Simulation summary

1. filled beta-Mn-type Mo3Pd2N(111) slab, terminated by 3 Pd over 3 Mo: r²SCAN work function 4.25 eV
2. hexagonal ZrRuSi(10-11) slab in P-62m: r²SCAN work function 3.60 eV
3. orthorhombic Pd4Ni2Ge2Si(010) slab in Amm2, 21.7 Å thick film: LDA work function 4.93 eV
4. La5Si3 in I4/mcm, (101) surface, ending in La over Si and La: r²SCAN work function 2.46 eV
5. tetragonal TaSe4(110) slab in P4/mcc, 12.5 Å thick film: GAM work function 3.80 eV
6. rhombohedral ordered Zr0.75Ti0.25Zn2(0001) slab in R3m, terminated by Zr over Zn: r²SCAN work function 3.61 eV
7. Mo2C in Pnnm, (100) surface, ending in C over 2 Mo: r²SCAN work function 5.32 eV; vs experimental value: Mo2C (phase not stated): work function 4.74 eV
8. hexagonal TiWC2(10-10) slab in P63/mmc: r²SCAN work function 5.18 eV
9. Mn4GaAl3 in Pmmm, (010) surface, ending in Mn2GaAl over Mn2Al2: r²SCAN work function 4.50 eV
10. Ge2S3Te, sheet, +0.8% biaxial strain in its plane: WC work function 5.43 eV
11. Y2RuIrGa in Imm2, (011) surface, ending in half a plane of Ga over Ru: r²SCAN work function 3.77 eV
12. hexagonal HoCo3Cu2(10-11) slab in P6/mmm, terminated by a half-occupied layer of Cu over a half-occupied layer of Co and Cu: r²SCAN work function 4.19 eV
13. cubic CrIr3(111) slab in Pm-3m, 4.4 Å thick film: BLYP (remark: doubtful) work function 4.59 eV
14. orthorhombic YPd2Ga(100) slab in Pnma, 3.6 Å thick film: r²SCAN+D3(BJ)-ATM work function 4.17 eV
15. SmNiB4 in Pbam, (111) surface, no spin: r²SCAN work function 3.13 eV
16. monoclinic CaMg5Sn6(010) slab in C2/m, 7.2 Å thick film: rev-vdW-DF2 work function 4.22 eV
17. orthorhombic ScPt2Si(001) slab in Cmcm, terminated by ScSi over Pt: r²SCAN work function 4.01 eV
18. orthorhombic ScCoSn(210) slab in Pnma: r²SCAN work function 3.91 eV
19. tetragonal Ta2Be(001) slab in I4/mcm: r²SCAN work function 5.01 eV
20. LaYNiPd in Amm2, (100) surface, ending in YPd over LaNi: r²SCAN work function 3.46 eV
21. tetragonal CaZn2Sn2(100) slab in I4/mmm, 9.0 Å thick film: r²SCAN work function 3.92 eV
22. monoclinic Zr2NiP(012) slab in P21/m, nonmagnetic calculation: r²SCAN work function 3.69 eV
23. monoclinic Ga2Sb2Te5(001) slab in C2/m: rev-vdW-DF2 work function 5.02 eV
24. monoclinic Ho6NiSe5(10-1) slab in C2/m, nonmagnetic calculation: r²SCAN work function 2.99 eV
25. cubic TbMgCo4(110) slab in F-43m, terminated by TbMgCo2 over 2 Co: r²SCAN work function 3.34 eV
26. monoclinic BaNi3As2(40-1) slab in C2/m, nonmagnetic calculation: r²SCAN work function 3.87 eV
27. tetragonal BaMg12(100) slab in I4/mmm, terminated by a half-occupied layer of Mg over Mg and 4 Mg: r²SCAN work function 3.76 eV
28. orthorhombic ZrIr(111) slab in Cmcm: r²SCAN work function 3.86 eV
29. tetragonal SrAu4Al8Si(001) slab in P4mm, terminated by Au over 2 Al, Au, 2 Al, Au and 2 Al: r²SCAN work function 4.26 eV
30. tetragonal Ti2CoPd(100) slab in P4/mmm, terminated by a half-occupied layer of Ti over CoPd: r²SCAN work function 3.42 eV
31. orthorhombic Y2RhB10(010) slab in Pbam, terminated by B over Rh: r²SCAN work function 4.55 eV
32. orthorhombic Co5Ge3(001) slab in Cmmm, terminated by Co2Ge2 over Co3Ge: r²SCAN work function 4.56 eV